formula; symmetry; case; theory; result
tetragonal Zr4O5N2; I4cm, #108; at 600 K; r2SCAN; "frequency at which the normalised accumulated lattice thermal conductivity reaches 50% 64 1/cm; frequency at which the normalised accumulated lattice thermal conductivity reaches 90% 197 1/cm"
orthorhombic intermetallic YZrCo2Zn; Imm2, #44; -; r2SCAN; "shear elastic modulus 41.1 GPa; E 110 GPa; lateral contraction ratio ν 0.33; density 7.09 g cm⁻³; bulk modulus 110 GPa; universal anisotropic index 0.64"
TiMnC; P-62m; -; r2SCAN; "ε1 at 633 nm 28; imaginary dielectric function ε2(633 nm) 28"
rhombohedral sodium lithium silver carbide Na2LiAg3C6; R32, #155; +2.25% uniaxial strain along [11-20]; PET-MAD-S 1.6 (machine-learned potential); "elastic strain energy 0.301 meV per atom; applied uniaxial stress (σ > 0 for tension) 0.290 GPa"